First-principles data

At the SevenNet-0 (machine-learned potential) level, Al₄B₂As₅Sb [No. 156] (at the lattice parameters of Ga₄B₂As₅Sb) shows a GH of 27.00 GPa, a Young's modulus (Voigt–Reuss–Hill average) of 71.74 GPa, an elastic stiffness c11 of 99.27 GPa, an elastic stiffness c12 of 44.82 GPa, an elastic stiffness c13 of 49.42 GPa and an elastic stiffness c33 of 155.3 GPa.

According to EAM (force field), MoPdNi₄ [No. 216] has a GH of 65.68 GPa, a Young's modulus (Voigt–Reuss–Hill average) of 173.4 GPa, an elastic stiffness c11 of 233.8 GPa, an elastic stiffness c12 of 124.2 GPa, an elastic stiffness c44 of 74.16 GPa and a Voigt-Reuss-Hill Poisson ratio ν_VRH of 0.320.

At the PET-MAD-S 1.6 (machine-learned potential) level, Mo₄Si₃Ge [No. 12] shows a GH of 89.26 GPa, a Young's modulus (Voigt–Reuss–Hill average) of 231.7 GPa, a Voigt-Reuss-Hill Poisson ratio ν_VRH of 0.298, a longitudinal sound speed in the polycrystalline material of 6.397 km/s, a polycrystalline transverse sound velocity of 3.431 km/s and a Debye temperature derived from elastic moduli of 464.6 K.

At the PET-MAD-S 1.6 (machine-learned potential) level, La₃Au₃Bi₂AsH₃ [No. 146] shows a GH of 28.57 GPa, a Young's modulus (Voigt–Reuss–Hill average) of 73.79 GPa, an elastic stiffness c11 of 105.7 GPa, an elastic stiffness c12 of 38.39 GPa, an elastic stiffness c13 of 39.61 GPa and an elastic stiffness c33 of 86.58 GPa.

At the MACE-MPA-0 (machine-learned potential) level, Al₆WO₁₂ [No. 148] shows a GH of 105.4 GPa, a Young's modulus (Voigt–Reuss–Hill average) of 271.0 GPa, an elastic stiffness c11 of 345.2 GPa, an elastic stiffness c12 of 119.8 GPa, an elastic stiffness c13 of 160.3 GPa and an elastic stiffness c33 of 330.5 GPa.

According to LDA, LiVPtZn [No. 216] has a GH of 74.77 GPa, a Young's modulus (Voigt–Reuss–Hill average) of 195.5 GPa, an elastic stiffness c11 of 214.5 GPa, an elastic stiffness c12 of 147.0 GPa, an elastic stiffness c44 of 126.3 GPa and a Voigt-Reuss-Hill Poisson ratio ν_VRH of 0.308.

At the PET-OMat-S (machine-learned potential) level, 211 MAX phase Hf₂AlC shows a GH of 98.08 GPa, a Young's modulus (Voigt–Reuss–Hill average) of 237.8 GPa, an elastic stiffness c11 of 272.2 GPa, an elastic stiffness c12 of 66.64 GPa, an elastic stiffness c13 of 74.28 GPa and an elastic stiffness c33 of 264.7 GPa.

According to PBEsol, Mg3CdO4 [P-6m2] has a GH of 41.87 GPa, a Young's modulus (Voigt–Reuss–Hill average) of 113.0 GPa, an elastic stiffness c11 of 165.3 GPa, an elastic stiffness c12 of 127.4 GPa and an elastic stiffness c13 of 82.87 GPa.